ZnGa<sub>2</sub>Se<sub>3</sub>S (space group Cm, no. 8) / r2SCAN+D4 / unit cell volume (14 atoms) 319.8 Å³
InTe (indium monotelluride) (space group P6<sub>3</sub>/mmc, no. 194) / PBE+D3(BJ) / unit cell volume 283.5 Å³ / number of atoms in the cell 8
KRbAuBr<sub>3</sub>F (space group Pm, no. 6) / PBEsol / unit cell volume 205.4 Å³ / number of formula units Z 1
In<sub>3</sub>GaP<sub>4</sub> (space group P-43m, no. 215) / RPBE / unit cell volume (8 atoms) 205.5 Å³
Ru<sub>3</sub>ZnSi<sub>2</sub> (space group P4/mmm, no. 123) / r2SCAN / unit cell volume (Z = 1) 76.14 Å³ / volume per atom 12.69 Å³
Sr2CoScAsO3 (space group P4/nmm) / r2SCAN / unit cell volume (Z = 2) 253.4 Å³
Al<sub>2</sub>Ga<sub>3</sub>P<sub>3</sub>Se<sub>3</sub> (space group Pm, no. 6) / HSE06 / unit cell volume (11 atoms) 247.9 Å³
Rb<sub>3</sub>PdF<sub>5</sub> (space group P4/mbm, no. 127) / r2SCAN / unit cell volume 352.1 Å³ / number of atoms in the cell 18
Zn2Hg2SeS3 (space group P1) / PBEsol / unit cell volume 179.9 Å³ / number of formula units Z 1 / volume per atom 22.48 Å³
SnPb2Mg2Se2Te3 (space group Imm2) / PBEsol / unit cell volume (20 atoms) 563.0 Å³ / volume per atom 28.15 Å³
TiFeCoIn (space group F-43m, no. 216) / PET-OMat-S (machine-learned potential) / unit cell volume 222.9 Å³ / number of formula units Z 4
Al2TaNbO8 (space group Cm) / SevenNet-l3i5 (machine-learned potential) / unit cell volume 292.0 Å³ / number of formula units Z 2 / volume per atom 12.17 Å³
GeSi<sub>7</sub>C<sub>8</sub> (space group P3m1, no. 156) / GFN1-xTB (tight binding) / unit cell volume 182.6 Å³ / number of atoms in the cell 16
RbRa<sub>4</sub>BaAg<sub>2</sub> (space group P4/mmm, no. 123) / r2SCAN+rVV10 / unit cell volume (8 atoms) 421.0 Å³
BaMgSbF (space group P4/nmm, no. 129) / r2SCAN+rVV10 / unit cell volume 205.0 Å³ / number of formula units Z 2
LaPt<sub>2</sub>SnSb (space group P4/nmm, no. 129) / r2SCAN / unit cell volume (Z = 2) 227.0 Å³